Calculated properties

## Y2AgIn2 [Amm2]
r²SCAN results
remark: metallic, and in good metals electrons carry most of the heat
bulk over shear modulus: 1.96
longitudinal sound speed: 4.01 km/s
transverse sound speed: 2.21 km/s
mean sound speed: 2.46 km/s
Debye temperature: 252 K
minimum lattice thermal conductivity: 0.55 W/(m K)

## Rb5Li6B11O22 [C2]
r²SCAN results
elastic constant (C46): 8.8 GPa

## ZnSn0.5Ge0.5P2 [I-42d, tetragonal], random solid solution
r²SCAN results
formation energy: -0.27 eV/atom

## rhombohedral CsMo6Te7 [R-3, rhombohedral]
r²SCAN+rVV10 results
elastic constant (C11): 40.9 GPa
elastic constant (C12): 24.4 GPa
elastic constant (C13): 26.9 GPa
elastic constant (C33): 102 GPa
elastic constant (C44): 19.0 GPa
elastic constant (C14): 5.3 GPa

## MgSSe (12.5% Se)/In0.0625Al0.625Ga0.3125As0.9375Sb0.0625 heterostructure on a (110) Ge substrate
HSE06 + SOC results
hole barrier from the first layer into the second: -2.395 eV
theoretical first layer's gap: 4.235 eV
theoretical second layer's gap: 1.715 eV

## Rb3UI2Br6 [C2/m]
r²SCAN+U results
energy above hull: 100 meV/atom
density: 3.83 g/cm³

## orthorhombic CoLi3Na2O4 [Pnnm, orthorhombic]
HSE results
electronic permittivity: 3.13
refractive index: 1.77
birefringence: 0.041
reflectance below the gap: 0.077
electronic polarisability: 10.4 Å³ per formula unit

## TiRhAs [P-62m], (10-10) surface, 22.3 Å film
r²SCAN+SOC results
remark: doubtful: it includes the strain energy of another functional's geometry
surface energy: 1.99 J/m2

## monoclinic F7PbY [P2_1, monoclinic]
r²SCAN results
electrons per atom (filled shells, Pb 6s): 0.8
band centre from the valence band top (filled shells, Pb 6s): -6.26 eV
electrons per atom (filled shells, Pb 6p): 0.6
band centre from the valence band top (filled shells, Pb 6p): -3.09 eV
electrons per atom (filled shells, Y 4d): 0.9
band centre from the valence band top (filled shells, Y 4d): -2.20 eV

## orthorhombic La3S2Se [Immm, orthorhombic]
r²SCAN+rVV10 results
bulk modulus: 83 GPa

## tetragonal Bi2Pd7 [P4_2/mnm, tetragonal]
r²SCAN results
field gradient Vzz (Bi): 4.62 ×10²¹ V/m²
field gradient's asymmetry (Bi): 0.29
quadrupole coupling size (Bi): 47.1 MHz
highest NQR line (Bi): 7.80 MHz

## orthorhombic Ni2Zn [Pnma, orthorhombic]
r²SCAN results
plasma frequency: 3.99 eV
rms Fermi velocity: 3.64 ×10⁵ m/s
resistivity times mean free path: 13.0 ×10⁻¹⁶ Ω m²
lowest plasma frequency: 3.53 eV
highest plasma frequency: 4.35 eV
resistivity times mean free path along best axis: 12.0 ×10⁻¹⁶ Ω m²